AMSET (on r2SCAN+U's bands) predicts that TiGeO3 in R-3 has a mobility of electrons in the cell of 17.6 cm²/(V s) and a mobility of holes in the cell of 113.5 cm²/(V s).
AMSET (on r2SCAN+U's bands) gives ordered Mg0.2Cd0.8S in I-4, #82 a mobility of electrons in the cell of 182.5 cm²/(V s) and a mobility of holes in the cell of 11.7 cm²/(V s).